DFT results

| compound | space group | method | largest shear thickness coupling k2 [%] | largest clamped film e31f [C/m²] | largest harvesting figure [GPa] |
|---|---|---|---|---|---|
| BIBO | Pca21 | r²SCAN | 1.6 | 1.31 | 7.2 |
| BaSrCaSeO6 | F-43m | r²SCAN | 6.9 | 1.08 | 6.8 |